When Hg2Zn3Se4Te in Imm2 is calculated with Stillinger-Weber (force field), the volume of the conventional unit cell is 516.8 Å³ and the number of formula units Z is 2. When Co3Si in Fm-3m is calculated with HSE06, the unit cell volume (16 atoms) is 174.7 Å³ and the volume per atom is 10.92 Å³. When Ti3AlN in Pm-3m is calculated with PBEsol, the unit cell volume is 68.23 Å³ and the number of formula units Z is 1. We ran PBE on the Mn-Ga-Sn compound Mn4Ga5Sn in P4/m and found that its volume of the conventional unit cell is 153.0 Å³, its number of atoms in the cell is 10 and its volume per atom is 15.30 Å³. When Mn6BGe2 in P-62m is calculated with PBEsol, the unit cell volume is 99.56 Å³ and the number of formula units Z is 1. We ran r²SCAN+SOC on the Cu-In compound Cu3In in Pm-3m and found that its volume of the conventional unit cell is 55.27 Å³ and its number of formula units Z is 1. We ran r²SCAN on the Mg-Rh-In compound MgRh6In5 in Cmmm and found that its unit cell volume (Z = 2) is 387.8 Å³ and its volume per atom is 16.16 Å³. When Ba2H3NO6 in P-62m is calculated with PBEsol, the volume of the conventional unit cell (12 atoms) is 156.6 Å³. We ran PBE+D3 on SbCl5 in C2/m and found that its unit cell volume (Z = 4) is 678.7 Å³ and its volume per atom is 28.28 Å³. When CdAl2Te2Se2 in P1 is calculated with r²SCAN+rVV10, the unit cell volume (Z = 1) is 202.5 Å³. We ran PET-OMat-S (machine-learned potential) on lanthanum scandium aluminum oxide (LaScAl2O6) in R32 and found that its volume of the conventional unit cell (hexagonal axes, 30 atoms) is 315.5 Å³. When rutile MgF2 in P42/mnm is calculated with r²SCAN, the unit cell volume (Z = 2) is 64.36 Å³. We ran TM on ZnSiP2 in Cm (remark: doubtful: the cell isn't fully relaxed) and found that its unit cell volume is 298.8 Å³, its number of formula units Z is 4 and its volume per atom is 18.67 Å³. We ran r²SCAN on the Tc-Be compound TcBe2 in P63/mmc and found that its unit cell volume (12 atoms) is 115.8 Å³. We ran BEEF-vdW on strontium oxide (SrO2) in C2/c and found that its cell volume V is 191.3 Å³ and its number of atoms in the cell is 12. When cubic As4O6 is calculated with r²SCAN, the conventional cell volume is 1414 Å³ and the number of atoms in the cell is 80. When Sn2SSe in R-3m is calculated with PBEsol, the unit cell volume (hexagonal axes) is 299.8 Å³, the number of formula units Z is 3 and the volume per atom is 24.98 Å³. When Mg(ClO4)2 in C2/m is calculated with r²SCAN, the cell volume is 305.6 Å³ and the number of formula units Z is 2. When orthorhombic LuFeO3 in Pnma is calculated with PBE+U, the unit cell volume (Z = 4) is 226.0 Å³. When titanium tantalum tungsten boride (TiTa5W5B2) in Amm2 is calculated with r²SCAN, the unit cell volume (26 atoms) is 387.7 Å³. When BiMoN3 in Pmc21 is calculated with PET-OMat-S+D3(BJ) (machine-learned potential), the volume of the conventional unit cell is 138.6 Å³, the number of atoms in the cell is 10 and the volume per atom is 13.86 Å³. We ran r²SCAN+U on iron scandium fluoride (Fe2ScF9) in P-3m1 and found that its unit cell volume (12 atoms) is 180.0 Å³. When the Ni-Au-In compound Ni3AuIn8 in Ibam is calculated with PBEsol, the volume of the unit cell is 906.4 Å³ and the number of atoms in the cell is 48. We ran LDA on the Mg-In-Ga compound Mg5In2Ga in I4/mcm and found that its volume of the unit cell (Z = 4) is 670.4 Å³ and its volume per atom is 20.95 Å³.